crystal; theory; remark; result
tetragonal BiOF(001) deposited on half-Heusler LiAlSi(100); r2SCAN+rVV10; -; "W_sep 0.894 J/m^2; minimum interfacial distance 1.77 Å; interfacial dipole -0.368 eV"
a-As17Ga5Ge26Se52; r2SCAN with HSE06's shift; a learned potential made the glass; n (λ = 1550 nm) 2.981